{"formula": "triclinic Ga2MnTeSe3", "sg": "P1, triclinic", "case": "600 K", "xc": "r2SCAN+rVV10", "lattice contribution to the thermal conductivity along a within one grain of size 100 nm [W/(m K)]": 1.5, "b-axis lattice thermal conductivity of a single 100 nm grain [W/(m K)]": 1.5, "c-axis lattice thermal conductivity of a single 100 nm grain [W/(m K)]": 2.0}
{"formula": "monoclinic NiCrO5P", "sg": "C2/c, monoclinic", "case": "300 K", "xc": "r2SCAN+U", "lattice contribution to the thermal conductivity along a within one grain of size 100 nm [W/(m K)]": 10, "b-axis lattice thermal conductivity of a single 100 nm grain [W/(m K)]": 9.2, "c-axis lattice thermal conductivity of a single 100 nm grain [W/(m K)]": 7.0}